Computed values

- Sc2Ti2CrAl3 (I-4m2, #119): HSE06 unit-cell volume 268.4 Å³, number of atoms in the cell 16
- InFe3Ir4O14 (R-3m, #166): PET-OMat-S (machine-learned potential) (remark: not the ground state) unit-cell volume (hexagonal axes) 729.1 Å³, number of atoms in the cell 66
- CsLaO2 (R-3m, #166): r²SCAN unit-cell volume (hexagonal axes, 12 atoms) 254.6 Å³
- CaRhSb (P213, #198): r²SCAN unit-cell volume 303.4 Å³, number of atoms in the cell 12
- BaSr4Mg (P4/mmm, #123): HSE03 unit-cell volume 312.9 Å³, number of atoms in the cell 6
- CuGe2As3 (Cc): r²SCAN unit-cell volume 527.4 Å³, number of formula units Z 4, volume per atom 21.98 Å³
- Rb2CrH5 (P4/mmm, #123): PET-OMat-S (machine-learned potential) (remark: not the ground state) unit-cell volume 147.4 Å³, number of atoms in the cell 8
- chalcopyrite CuAlS2 (I-42d): r²SCAN unit-cell volume 293.7 Å³, number of atoms in the cell 16